Calculated properties

Ti2Ni2InSb (P-4m2); DFT-r2SCAN; M_tot 0.00 μB per formula unit
NaLaCO4 (Pnma); r²SCAN+rVV10; M_tot 0.00 μB per formula unit
Ca3La2Ge5 (Cmcm); DFT-r2SCAN; M_tot 0.00 μB per formula unit
Li3CeSc2Te6 (C2/m); r²SCAN+rVV10; M_tot 0.00 μB per formula unit
Re3N (P-6m2); DFT-r2SCAN; M_tot 0.00 μB per formula unit
Y3VO6 (R3); DFT-PBEsol (remark: another spin order may be lower); M_tot 2.0 μB per formula unit
Sr2CoNiGe2N (Cm); DFT-r2SCAN; M_tot 0.00 μB per formula unit
Mn4C3O (R-3m); DFT-HSE06 (remark: another spin order may be lower); M_tot 13.36 μB per formula unit
NiVAs2 (Pmn2_1); DFT-r2SCAN (remark: another spin order may be lower); M_tot 1.06 μB per formula unit
TaNb2TiCo8 (P3m1); r²SCAN+rVV10 (remark: doubtful; another spin order may be lower); M_tot 11.49 μB per formula unit
PbMg15Zn8Se16S8 (P1); r²SCANh; M_tot 0.00 μB per formula unit
Hf2CoNi3Si4 (C222); DFT-PBEsol (remark: another spin order may be lower); M_tot 0.80 μB per formula unit
K2Ra2V3F12 (P3m1); r²SCAN+U (remark: the magnetic order is undecided); M_tot 3.00 μB per formula unit
Ba7Sr8PrO16 (R-3m); r²SCAN0 (remark: 4f moments left out); M_tot 0.00 μB per formula unit
Cu4Si5O12 (I-4); DFT-HSE06; M_tot 0.00 μB per formula unit
PtBrCl (Cm); r²SCAN+rVV10; M_tot 0.00 μB per formula unit
NaCl-type ZrB; DFT-PBE; M_tot 0.00 μB per formula unit
U3Pt5Si (Ima2); DFT-r2SCAN (remark: the magnetic order is undecided); M_tot 7.15 μB per formula unit
CrPt5 (P4/mmm); DFT-PBEsol; M_tot 0.46 μB per formula unit
Ti2Ag3 (P4/nmm); r²SCAN+SOC (remark: other calculations of this phase find no net moment); M_tot 0.70 μB per formula unit
FePd2Pt2 (Cm); LDA+SOC (remark: another spin order may be lower); M_tot 3.96 μB per formula unit
Ni3IrH (Pm-3m); DFT-r2SCAN; M_tot 1.78 μB per formula unit
Ti10O9 (C2/m); DFT-r2SCAN (remark: the magnetic order is undecided); M_tot 0.81 μB per formula unit
BeGa2O4 (Pm); DFT-r2SCAN; M_tot 0.00 μB per formula unit